At the DFT (r2SCAN) level, MgCa₄Sr₃ [P4/mmm, tetragonal] shows an energy above hull of 33 meV/atom, a cohesive energy of 1.93 eV/atom, a states at Fermi level of 1.13 per eV per atom, an unenhanced Sommerfeld coefficient of 21.36 mJ/(mol K²) and a density of 2.06 g/cm³.

According to DFT (r2SCAN), Fe₃W [P4/mmm, tetragonal] has an energy above hull of 103 meV/atom, a cohesive energy of 5.39 eV/atom, a states at Fermi level of 0.52 per eV per atom, an unenhanced Sommerfeld coefficient of 4.88 mJ/(mol K²), a density of 11.61 g/cm³ and a formation energy with spin-orbit coupling of 0.107 eV/atom.

According to DFT (PBEsol), InTi [P4/mmm, tetragonal] has a lowest optical phonon at the zone centre (negative if imaginary) of 173.0 cm⁻¹, a mean linear thermal expansion coefficient at 300 K of 11.43 10⁻⁶/K, a mean Grüneisen parameter at 300 K of 1.720, a heat capacity at constant pressure at 300 K of 49.20 J/(mol K) and an entropy at 298.15 K of 67.40 J/(mol K).

According to r²SCAN+rVV10, Al₀.₅₈Hf₀.₄₂Ox glass (remark: a learned potential made the glass) has a vibrational entropy at 300 K of 1.95 k_B per atom and a zero-point energy of 80.3 meV/atom.

At the r²SCAN+rVV10 level, Sn₄AuTe₅ [I4/mmm, tetragonal] shows an energy above hull of 59 meV/atom, a cohesive energy of 3.20 eV/atom, a states at Fermi level of 0.33 per eV per atom, an unenhanced Sommerfeld coefficient of 7.8 mJ/(mol K²), a density of 7.34 g/cm³ and a formation energy with spin-orbit coupling of -0.168 eV/atom.

At the r²SCAN+rVV10 level, TaSe₂S [Cmcm, orthorhombic] shows an energy above hull of 91 meV/atom, a cohesive energy of 4.95 eV/atom, a states at Fermi level of 0.37 per eV per atom, an unenhanced Sommerfeld coefficient of 3.52 mJ/(mol K²), a density of 7.40 g/cm³ and a formation energy with spin-orbit coupling of -0.742 eV/atom.

According to DFT (r2SCAN), Zn₃CaSi₂ [C2/m, monoclinic] has an energy above hull of 99 meV/atom, a cohesive energy of 2.85 eV/atom, a states at Fermi level of 0.19 per eV per atom, an unenhanced Sommerfeld coefficient of 2.70 mJ/(mol K²) and a density of 4.55 g/cm³.

At the DFT (r2SCAN) level, ZnAu₃La₂ [Fmmm, orthorhombic] shows an energy above hull of 0.0 meV/atom, a cohesive energy of 4.09 eV/atom, a states at Fermi level of 0.67 per eV per atom, an unenhanced Sommerfeld coefficient of 9.42 mJ/(mol K²), a density of 10.85 g/cm³ and a formation energy with spin-orbit coupling of -0.846 eV/atom.

According to DFT (r2SCAN), Fe₅Mn₅Si₂C₂ [Cmcm, orthorhombic] has an energy above hull of 38 meV/atom, a cohesive energy of 4.71 eV/atom, a states at Fermi level of 0.46 per eV per atom, an unenhanced Sommerfeld coefficient of 15.3 mJ/(mol K²) and a density of 6.85 g/cm³.

At the DFT (r2SCAN) level, Sn₅Ce₂ [Cmmm, orthorhombic] shows an energy above hull of 0.0 meV/atom, a cohesive energy of 4.07 eV/atom, a states at Fermi level of 0.59 per eV per atom, an unenhanced Sommerfeld coefficient of 9.80 mJ/(mol K²), a density of 7.60 g/cm³ and a formation energy with spin-orbit coupling of -0.603 eV/atom. Experiment gives it a Sommerfeld coefficient of 44.03 mJ/(mol K²) (from above the ordering temperature).

At the DFT (r2SCAN) level, Zn₂PdTi₅ [I4/mmm, tetragonal] shows an energy above hull of 78 meV/atom, a cohesive energy of 4.04 eV/atom, a states at Fermi level of 0.91 per eV per atom, an unenhanced Sommerfeld coefficient of 17.20 mJ/(mol K²) and a density of 6.22 g/cm³.

At the PBEsol+DMFT level, LiZrCoPb [P4/nmm] shows an electronic heat capacity coefficient γ of 8.540 mJ/(mol K²).

According to DFT (r2SCAN), In₂Rh₂Ca₃ [Pbcm, orthorhombic] has an energy above hull of 0.0 meV/atom, a cohesive energy of 3.71 eV/atom, a states at Fermi level of 0.52 per eV per atom, an unenhanced Sommerfeld coefficient of 8.61 mJ/(mol K²) and a density of 5.39 g/cm³.

At the DFT (r2SCAN) level, NaSi₃BO₈ [P-1, triclinic] shows an isochoric heat capacity (50 K) of 25 J/(mol K), an isochoric heat capacity (100 K) of 70 J/(mol K), an isochoric heat capacity (200 K) of 142 J/(mol K), an isochoric heat capacity (298 K) of 192 J/(mol K), an isochoric heat capacity (600 K) of 270 J/(mol K) and an isochoric heat capacity (1000 K) of 302 J/(mol K).

According to DFT (r2SCAN), VScO₄ [P2/c, monoclinic] has a vibrational entropy (50 K) of 3.6 J/(mol K), a vibrational entropy (100 K) of 19.2 J/(mol K), a vibrational entropy (200 K) of 60.6 J/(mol K), a vibrational entropy (298 K) of 99.6 J/(mol K), a vibrational entropy (600 K) of 186.6 J/(mol K) and a vibrational entropy (1000 K) of 258.6 J/(mol K).

According to DFT (r2SCAN), PtMnCuS₄ [Imma, orthorhombic] has an energy above hull of 0.0 meV/atom, a cohesive energy of 4.14 eV/atom, a states at Fermi level of 0.08 per eV per atom, an unenhanced Sommerfeld coefficient of 1.33 mJ/(mol K²), a density of 5.96 g/cm³ and a formation energy with spin-orbit coupling of -0.620 eV/atom.

According to DFT (r2SCAN), InZnAu₄Mg₂ [R-3m, rhombohedral] has an energy above hull of 24 meV/atom, a cohesive energy of 3.04 eV/atom, a states at Fermi level of 0.27 per eV per atom, an unenhanced Sommerfeld coefficient of 5.04 mJ/(mol K²), a density of 12.02 g/cm³ and a formation energy with spin-orbit coupling of -0.419 eV/atom.

According to DFT (r2SCAN), Pd₂RhY₃ [P4/mmm, tetragonal] has an energy above hull of 20 meV/atom, a cohesive energy of 5.22 eV/atom, a states at Fermi level of 0.58 per eV per atom, an unenhanced Sommerfeld coefficient of 8.22 mJ/(mol K²) and a density of 7.71 g/cm³.

At the PET-OMat, harmonic, at constant volume, on a structure that the potential relaxed and DFT didn't level, Fe₄LaSi₂ [P6₃/mmc, hexagonal] shows a harmonic heat capacity at 298 K by a learned potential of 157.5 J/(mol K).

According to a learned potential, harmonic, at constant volume, without any electrons' part, on a structure that the potential relaxed and DFT didn't, Lu2Ta3N4 [P63/mmc] has a harmonic heat capacity at 298 K by a learned potential of 176.4 J/(mol K).

According to PBEsol+DMFT, NiCo [Pm-3m, cubic] has an electronic heat capacity coefficient γ of 62.22 mJ/(mol K²).

According to r²SCAN+rVV10, zinc-blende ZnTe has a vibrational entropy (50 K) of 13.2 J/(mol K), a vibrational entropy (100 K) of 33.2 J/(mol K), a vibrational entropy (200 K) of 62.4 J/(mol K), a vibrational entropy (298 K) of 81.2 J/(mol K), a vibrational entropy (600 K) of 115.4 J/(mol K) and a vibrational entropy (1000 K) of 140.6 J/(mol K). Experimentally, it has a standard entropy of 82.12 J/(mol K) (298 K, from fit to measured heat capacities, calorimetry).

At the PBEsol+DMFT level, PdNiO2 [R-3m] shows an electronic heat capacity coefficient γ of 27.160 mJ/(mol K²).

According to DFT (r2SCAN), ScTa2Pt9 [P4/mmm] has an energy above hull of 68 meV/atom, a cohesive energy of 6.75 eV/atom, a states at Fermi level of 0.59 per eV per atom, an unenhanced Sommerfeld coefficient of 16.7 mJ/(mol K²), a density of 19.06 g/cm³ and a formation energy with spin-orbit coupling of -0.809 eV/atom.

At the DFT (r2SCAN) level, NbZr₅N₆ [C2/m, monoclinic] shows an energy above hull of 44 meV/atom, a cohesive energy of 7.11 eV/atom, a states at Fermi level of 0.33 per eV per atom, an unenhanced Sommerfeld coefficient of 9.2 mJ/(mol K²) and a density of 7.40 g/cm³.

According to DFT (r2SCAN), Ru₂Ca₃O₇ [P2/c, monoclinic] has an energy above hull of 30 meV/atom, a cohesive energy of 5.46 eV/atom, a states at Fermi level of 0.28 per eV per atom, an unenhanced Sommerfeld coefficient of 7.8 mJ/(mol K²) and a density of 4.95 g/cm³.

At the r²SCAN+rVV10 level, LaYCu2Bi4 [P4mm] shows an energy above hull of 48 meV/atom, a cohesive energy of 3.95 eV/atom, a states at Fermi level of 0.28 per eV per atom, an unenhanced Sommerfeld coefficient of 5.28 mJ/(mol K²), a density of 9.76 g/cm³ and a formation energy with spin-orbit coupling of -0.550 eV/atom.

According to DFT (r2SCAN), Rh₂BiBa₃O₉ [P-3m1, trigonal] has an energy above hull of 48 meV/atom, a cohesive energy of 4.85 eV/atom, a states at Fermi level of 0.23 per eV per atom, an unenhanced Sommerfeld coefficient of 8.2 mJ/(mol K²), a density of 7.54 g/cm³ and a formation energy with spin-orbit coupling of -1.828 eV/atom.

At the DFT (r2SCAN) level, InIrLa [P-62m, hexagonal] shows an energy above hull of 0.0 meV/atom, a cohesive energy of 5.26 eV/atom, a states at Fermi level of 0.85 per eV per atom, an unenhanced Sommerfeld coefficient of 5.97 mJ/(mol K²), a density of 10.61 g/cm³ and a formation energy with spin-orbit coupling of -0.756 eV/atom.

At the DFT (r2SCAN) level, Sc₆AuS₄ [Cmcm, orthorhombic] shows an energy above hull of 0.0 meV/atom, a cohesive energy of 5.32 eV/atom, a states at Fermi level of 0.56 per eV per atom, an unenhanced Sommerfeld coefficient of 14.6 mJ/(mol K²), a density of 4.75 g/cm³ and a formation energy with spin-orbit coupling of -1.748 eV/atom.

According to DFT (r2SCAN), AlNi₁₅Co₄ [P4/mmm, tetragonal] has an energy above hull of 24 meV/atom, a cohesive energy of 4.69 eV/atom, a states at Fermi level of 0.93 per eV per atom, an unenhanced Sommerfeld coefficient of 44.0 mJ/(mol K²) and a density of 8.86 g/cm³.

At the DFT (r2SCAN) level, Ca3Au4Zn2Sn2 [P-3m1] shows an energy above hull of 125 meV/atom, a cohesive energy of 3.23 eV/atom, a states at Fermi level of 0.48 per eV per atom, an unenhanced Sommerfeld coefficient of 12.3 mJ/(mol K²), a density of 8.29 g/cm³ and a formation energy with spin-orbit coupling of -0.577 eV/atom.